DFT results

Q: What does r2SCAN meta-GGA give for the Ca-Ni-Ga compound CaNi3Ga2 [P6/mmm]?
A: The unsigned quadrupole coupling constant (QCC) of Ni is 4.16 MHz, the highest-frequency Ni NQR line is 2.13 MHz, the EFG Vzz (Ga) is -8.04 ×10²¹ V/m², the EFG asymmetry parameter η at the Ga site is 0.00, the unsigned quadrupole coupling constant (QCC) of Ga is 33.2 MHz and the highest-frequency Ga NQR line is 16.6 MHz.

Q: What does r²SCAN+rVV10 give for C6H12CaO14P2 [P-1]?
A: The C11 is 32.9 GPa, the C12 is 15.5 GPa, the C13 is 19.4 GPa, the C22 is 56.0 GPa, the C23 is 13.0 GPa and the C33 is 25.0 GPa.

Q: What does r²SCAN+rVV10 give for anti-Ruddlesden-Popper Ca4Sb2O [I4/mmm]?
A: The mean Bader effective charge QB of Ca is 1.42 e, the mean Bader effective charge QB of Sb is -2.07 e and the mean Bader effective charge QB of O is -1.55 e.

Task: estimate the r2SCAN meta-GGA result for the Ti-Pt-Ga compound TiPt2Ga2 [Pmmn].
Answer: formation energy -0.79 eV atom⁻¹

Q: What does r²SCAN+rVV10 with HSE06 band edges give for a vacancy on the cadmium sublattice in ordered Mg0.2Cd0.8S [R3m] (Wyckoff site 3a, x = 0, y = 0, z = 0.8) (remark: further charges may be stable)?
A: The (2+/0) level relative to the valence band maximum is 0.60 eV, the (2+/0) level's depth below the conduction band minimum is 1.78 eV, the (−/2−) level relative to the valence band maximum is 1.27 eV and the (−/2−) level's depth below the conduction band minimum is 1.12 eV.

Q: What does r²SCAN+U+rVV10 give for Cs2MoBr2Cl4 [I4/mmm]?
A: The net magnetization is 0.00 μB/atom.

Task: estimate the r2SCAN meta-GGA result for SrMoON2 [Pmc21].
Answer: electron mass parallel to the a-axis 0.40 m_e, effective electron mass in the c direction 0.94 m_e and electron effective mass along b 5.1 m_e

Q: What does HSE06 hybrid DFT give for Lu4Zr3O12 (lutetium zirconium oxide) [P-1]?
A: The computed band-gap energy is 5.90 eV.

Task: estimate the GGA-PBEsol result for the (0 0 1) surface plane of Ho5Tl2Sb2 (holmium thallium antimonide) [Cmce].
Answer: E_surf 1.11 J/m2

Q: What does r²SCAN+rVV10 give for cubic RbI(110)/cubic Lu2O3(110)?
A: The interfacial work of separation is 0.505 J/m2, the minimum atom–atom distance between film and substrate is 2.69 angstrom and the interface dipole barrier is 0.0315 eV.

Task: estimate the r²SCAN with spin–orbit coupling result for CrZrTi2S6 (chromium zirconium titanium sulfide) [R3].
Answer: μ_orb of Zr (spins ∥ a) -0.001 μB

Q: What does r2SCAN meta-GGA give for the (1 0 0) surface plane of Y5Pd2Te2 (yttrium palladium telluride) [Cmce] (remark: on (100), next to Y)?
A: The Ea(CH4* dissociation, r2SCAN) is 0.80 eV, the r2SCAN activation energy for CH4 dissociation from the gas phase is 0.681 eV and the r2SCAN saddle-point energy for CH4 dissociation is 0.68 eV.

Q: What does r²SCAN with HSE06 band edges give for interstitial hydrogen in Hf-Ni-Bi compound Hf3Ni4Bi4 [I-42m]?
A: The (+/0) level relative to the valence band maximum is 0.55 eV and the (+/0) level's depth below the conduction band minimum is 0.01 eV.

Task: estimate the r2SCAN meta-GGA result for Sc6AuAs2Se3 [C2/m].
Answer: R at λ = 450 nm 31 %, R at λ = 550 nm 29 %, R at λ = 633 nm 31 % and R at λ = 650 nm 33 %

Q: What does PET-OMat-S+D3(BJ) (machine-learned potential) give for a sheet of 2H-SnS2 [P-3m1] (1 layer)?
A: The energy of cleavage is 0.31 J/m2.

Q: What does r2SCAN meta-GGA give for diytterbium trisulfide [Pnma]?
A: The Yb-5d N(EF) per eV per Yb atom is 0.058, the Yb-4f N(EF) per eV per Yb atom is 1.47 and the S-3p N(EF) per eV per S atom is 0.30.